First-principles data

Calculations on trigonal ZrCr4Se8 (space group No. 164) (under biaxial strain of +1.5% in the (0001) plane) with DFT-PBEsol yield a strain normal to the (0001) plane of -1.129 %.
With DFT-r2SCAN, we obtain for trigonal Sn2TiSc3N2 (space group No. 156) (under biaxial strain of -0.8% in the (0001) plane) a strain normal to the (0001) plane of 0.386 %.
Calculations on rhombohedral AlGaN2 (space group No. 160) (under biaxial strain of +2.4% in the (0001) plane) with DFT-PBEsol yield a strain normal to the (0001) plane of -0.963 %.
Calculations on trigonal Sn2As2Te5 (space group No. 164) (under biaxial strain of +2% in the (0001) plane) with r2SCAN+rVV10 yield a strain normal to the (0001) plane of -2.473 %.
With DFT-HSE06, we obtain for rhombohedral PbZrMg2O6 (space group No. 146) (under biaxial strain of +3% in the (0001) plane) a strain normal to the (0001) plane of -2.148 %.
Calculations on trigonal potassium hexafluorogermanate (under biaxial strain of -1.2% in the (0001) plane) with DFT-PBEsol yield a strain normal to the (0001) plane of 0.807 %.
Calculations on rhombohedral AlCdSbSe (space group No. 160) (under biaxial strain of -1% in the (0001) plane) with DFT-HSE06 yield a strain normal to the (0001) plane of 0.623 %.
With HSE06+D3, we obtain for SnPt2SSe5 (space group P3m1) (-2.4% biaxial strain in the (0001) plane) a strain normal to the (0001) plane of 4.223 %.
Calculations on ε-titanium monoxide (under biaxial strain of +1.5% in the (0001) plane) with DFT-r2SCAN yield a strain normal to the (0001) plane of -0.954 %.